Computed values

| Compound | Space group | Functional | Result |
|---|---|---|---|
| Sc3TiAs4 | R-3m | DFT-r2SCAN | unit cell volume (hexagonal axes, 24 atoms) 470.4 Å³ |
| LiNiN | Pmc2<sub>1</sub>, no. 26 | DFT-r2SCAN | unit cell volume 76.44 Å³; number of atoms in the cell 6 |
| ZnMo<sub>2</sub>Re<sub>2</sub>S<sub>8</sub> | Imm2, no. 44 | DFT-r2SCAN | unit cell volume (Z = 2) 454.0 Å³ |
| YAgS<sub>2</sub> | R-3m, no. 166 | DFT-PBEsol | unit cell volume (hexagonal axes) 244.2 Å³; number of atoms in the cell 12 |
| BaSrCuO<sub>2</sub>Se | I4/mmm, no. 139 | DFT-HSE06 | unit cell volume (24 atoms) 455.5 Å³ |
| t-ZrO<sub>2</sub> | - | BLYP | unit cell volume (6 atoms) 71.88 Å³ |
| Ca<sub>2</sub>In<sub>5</sub>Ga | I4/mmm, no. 139 | DFT-r2SCAN | unit cell volume 396.8 Å³; number of formula units Z 2; volume per atom 24.80 Å³ |
| FeIn2S4 | Fd-3m | DFT-r2SCAN | unit cell volume (Z = 8) 1205 Å³ |
| MnPtGe | P-6m2, no. 187 | DFT-r2SCAN | unit cell volume 46.41 Å³; number of atoms in the cell 3 |
| Li<sub>9</sub>Al<sub>4</sub> | P-1, no. 2 | DFT-PBEsol | unit cell volume (Z = 1) 212.1 Å³ |
| NaZr<sub>2</sub>SbTe<sub>2</sub> | R-3m, no. 166 | DFT (LDA) | unit cell volume (hexagonal axes, Z = 3) 464.4 Å³; volume per atom 25.80 Å³ |
| MnPd<sub>2</sub>Cu | Fm-3m, no. 225 | r2SCAN+rVV10 | unit cell volume 221.6 Å³; number of atoms in the cell 16 |
| Ge<sub>2</sub>SbInTe<sub>5</sub> | P3m1, no. 156 | rVV10 | unit cell volume (Z = 2) 563.0 Å³ |
| Mg<sub>4</sub>NbS<sub>5</sub> | I4/m, no. 87 | SG4 | unit cell volume (Z = 2) 334.8 Å³ |
| Cs<sub>4</sub>CuAuAs<sub>2</sub> | C2/m, no. 12 | r2SCAN+rVV10 | unit cell volume 550.2 Å³; number of atoms in the cell 16 |
| high-temperature hexagonal BaAl<sub>2</sub>O<sub>4</sub> | - | r2SCAN0 | unit cell volume (14 atoms) 205.5 Å³ |